DFT results

Crystal; Symmetry; Functional; Convex hull distance ΔE_hull [meV/atom]; Cohesive energy [eV per atom]; Mass density [g/cm3]; Formation energy with SOC [eV per atom]
CaBi2HfO6; R3; r2SCAN; 54; 5.42; 8.12; -2.321